First-principles data

formula, space group, method, result
LaRhZn, Pnma, DFT (r2SCAN), unit cell volume (Z = 8) 494.4 Å³
MgP2H4, P-4m2, DFT (r2SCAN), unit cell volume (Z = 1) 127.7 Å³; volume per atom 18.24 Å³